DFT results

| Compound | Symmetry | System | experiment | Functional | Remark | Result |
|---|---|---|---|---|---|---|
| SbAs3 | #166 | - | - | r2SCAN+rVV10 | - | resistivity times mean free path along worst axis 68.8 ×10⁻¹⁶ Ω m² |
| (NH4)2B12H12 | Fm-3 | - | - | r2SCAN+rVV10 | - | mean Bader basin volume (N) 16.0 Å³; mean Bader basin volume (H) 7.8 Å³; mean Bader basin volume (B) 6.6 Å³ |
| sodium pentasulfide | #62 | - | - | r2SCAN meta-GGA | - | vibrational free energy (50 K) 36 meV/atom; vibrational free energy (100 K) 32 meV/atom; vibrational free energy (200 K) 13 meV/atom; vibrational free energy (298 K) -16 meV/atom; vibrational free energy (600 K) -147 meV/atom; vibrational free energy (1000 K) -379 meV/atom |
| La2AgIr3Ge4 | C222 | neutral La interstitial, 30-atom cell, from the pure elements | - | r2SCAN meta-GGA | - | defect formation energy 3.9 eV |
| half-Heusler TaFeSb | F-43m | - | - | r2SCAN meta-GGA | - | largest Pockels coefficient 2.05 pm/V; largest n3r 175 pm/V; largest n3r over the permittivity along the field 5.13 pm/V; refractive index 4.406 |
| ZrSn2O6 | P42/mnm | temperature: 300 | - | Boltzmann equation in r2SCAN | - | mean lattice thermal conductivity in r2SCAN at 300 K 25.1 W/(m K); lattice thermal conductivity in its worst direction at 300 K by the Boltzmann equation in r2SCAN 22.77 W/(m K); ratio of the best direction's lattice thermal conductivity to the worst's at 300 K by the Boltzmann equation in r2SCAN 1.30; mean width of the phonons, as a share of their frequency, at 300 K by the Boltzmann equation in r2SCAN 1.14 %; share of the lattice thermal conductivity that is tunnelling between modes at 300 K by the Boltzmann equation in r2SCAN 2.15 % |
| Tl3SbS4 | P-1 | - | Tl3SbS4 (P1): density = 6.45 g/cm³ (X-ray density, X-ray diffraction) | r2SCAN+rVV10 | - | energy above hull 0.0 meV/atom; cohesive energy 3.16 eV/atom; density 6.51 g/cm³; formation energy with spin-orbit coupling -0.329 eV/atom |
| YInSn2 | P4/mmm | - | - | r2SCAN meta-GGA | - | bulk modulus 63 GPa |
| alpha-neodymium metaborate | - | at 600 K | - | r2SCAN meta-GGA | - | median free path (heat carriers) 2.6 nm; median speed (heat carriers) 3.5 km/s; median lifetime (heat carriers) 1.4 ps |
| PdCo2Fe2Ni2 | #8 | R3m order with 0% unlike pairs | - | DFT (PBEsol) | - | net moment 1.4 μB per atom |
| iridium monoboride | #63 | - | - | r2SCAN meta-GGA | - | interband ε2 (3 eV) 20; interband ε2 (5 eV) 17 |
| NiIn2 | Fm-3m | - | - | r2SCAN meta-GGA | - | electron phonon coupling lambda 0.27; three lowest branches share of lambda 38 %; superconducting temperature 0.00 K; superconducting temperature anisotropic 0.00 K; Sommerfeld coefficient with phonon enhancement 3.9 mJ/(K² mol of formula units); states of both spins at Fermi level 0.43 per eV per atom |
| AlTa3C | #63 | - | - | r2SCAN meta-GGA | - | colour CIELAB (L*) 77; colour CIELAB (a*) 0.00; colour CIELAB (b*) 4; colour CIELAB (C*) 4 |
| YInO3 | P63cm | - | - | r2SCAN+rVV10 | - | density 6.02 g/cm³; energy above competing phases 4 meV/atom; cohesive energy 6.02 eV/atom |
| CrAu2O2 | #164 | - | - | r2SCAN meta-GGA | - | net moment 0.5 μB per atom |
| Sn2Rh2Sc | #59 | - | - | r2SCAN meta-GGA | - | permittivity at 633 nm (ε1) 2.2; permittivity at 633 nm (ε2) 15 |
| GaPdPt2 | #69 | - | - | DFT (PBEsol) | - | lowest optical phonon at the zone centre (negative if imaginary) 58.43 cm⁻¹; electron-phonon coupling constant λ 0.318; electrons' mean free path at 300 K 6.315 nm |
| Hf4SnGe | P4/mcc | - | - | r2SCAN meta-GGA | - | interband ε2 (3 eV) 15; interband ε2 (5 eV) 9.1 |
| C10H8I4N2Pd | #14 | - | - | r2SCAN+rVV10 | - | field gradient Vzz (N) -4.06 ×10²¹ V/m²; field gradient's asymmetry (N) 0.03; quadrupole coupling size (N) 2.01 MHz; highest NQR line (N) 1.52 MHz |
| PaFeRbO4 | #74 | - | - | r2SCAN+U | - | energy of formation -2.6 eV per atom |
| Y3RuSe | P21/m | - | - | r2SCAN+rVV10 | - | resistivity times mean free path along worst axis 53.8 ×10⁻¹⁶ Ω m² |
| Tl2HgS | #160 | - | - | r2SCAN+rVV10 | - | states at Fermi level with spin-orbit coupling 0.11 per eV per atom |
| K3NaP2O7 | C2221 | - | - | r2SCAN meta-GGA | - | electrons per atom (filled shells, K 3p) 6.0; band centre from the valence band top (filled shells, K 3p) -11.43 eV; electrons per atom (filled shells, P 3p) 1.1; band centre from the valence band top (filled shells, P 3p) -4.58 eV; electrons per atom (filled shells, O 2p) 5.1; band centre from the valence band top (filled shells, O 2p) -2.23 eV |
| LiBaAs | P-6m2 | - | - | HSEsol | - | volume 26 Å³ per atom |
| ZnHf2N | #166 | - | - | DFT (PBEsol) | - | lowest optical phonon at the zone centre (negative if imaginary) 116.4 cm⁻¹; resistivity from phonons at 300 K (in the basal plane) 22.78 μΩ cm; resistivity from phonons at 300 K (along c) 33.87 μΩ cm; electron-phonon coupling constant λ 0.414; electrons' mean free path at 300 K 6.151 nm |
| Mn4Y3CaO12 | #6 | - | - | r2SCAN+U | - | resistivity times mean free path along worst axis 167 ×10⁻¹⁶ Ω m²; spin polarisation of current 100 % |
| SnGeBi4Se8 | - | sheet, +2% biaxial strain in its plane | - | rev-vdW-DF2 | doubtful | work function 5.9 eV |
| C5H4N2O3S2 | #2 | -2.4% biaxial strain in the (001) plane | - | r2SCAN+D3(BJ) | doubtful | hole mass (harmonic mean over directions) 1.757 m_e |
| I41/amd Sn(100) on Pm-3m NbIr3(100) | - | - | - | r2SCAN+rVV10 | - | work of separation 3.79 J/m²; shortest distance across 2.66 Å; contact potential -0.94 eV |
| a-SiO2 covered by Co3Ta | - | - | - | r2SCAN with HSE06 band edges | a learned potential made the glass; doubtful | hole barrier 5.137 eV |
| triclinic copper tungstate | #2 | - | - | AM05 | in its own antiferromagnetic order | net moment 0.0 μB per atom |
| Ti2Sn3SSe9 | Cm | sheet, 2 layers | - | r2SCAN+D3(BJ) | - | density of states within about 0.2 eV of the Fermi level 0.222 states/eV per atom |